formula  space group  case  functional  remark  net moment [μB per atom]
VCo3Al2  P4/mmm  -  LDA (VWN)  -  0.28
Be4PoTe3  Pmn2_1  -  HSE06+D3  -  0.00
Na3LiNiTeO6  C2  -  r2SCAN+U  -  0.00
Pd9NiAg2  P4/mmm  on the lattice of Pd9NiIn2  PBEsol  -  0.14
ScIr2O6  P-31m  -  r²SCAN  -  0.00
V4SiAs4  P4/mcc  -  r2SCAN+rVV10  -  0.00
FeCo2Al8(001) surface  Immm  15.9 Å film  LDA  not the ground state  0.03
CuCl2  -  sheet, +2.4% uniaxial strain in its plane, at right angles to a shortest lattice vector  HSE03  -  0.33
K2YPaS4  P2/m  -  r2SCAN+rVV10  -  0.00
Hf2VS4Te2  Cm  -  rev-vdW-DF2  -  0.14
K2MgGeTe4  I-42m  -  r2SCAN+rVV10  -  0.00
UAu2  Cmmm  -  HSE06  -  0.00
Mn3Rh3Pt2  Cmmm  -  r²SCAN  -  0.00
BaPdIn4  Cmcm  -  r²SCAN  -  0.00
Rb2KHgF6  P-1  -  r²SCAN  -  0.10
Rb3Zn7TlSn6Sb10  R3c  -  HSE06  -  0.00
YTiGe  P4/nmm  -  PBEsol  -  0.00
Ho3Mn2Ni7  R-3m  -  r²SCAN  4f moments left out  0.00
SrMn15TeS15  R3m  -  HSE06  -  0.16
HfZr3N3  Pm-3m  -  r²SCAN  the magnetic order is undecided  0.11
Sr14Al8As3  R-3  -  r²SCAN  -  0.10
Y2IrTaO7  Imma  -  r²SCAN  -  0.00
CePtZn  Pnma  -  r2SCAN+rVV10  the magnetic order is undecided  0.32
C14 Laves phase TiFe2  -  -  r²SCAN  -  1.14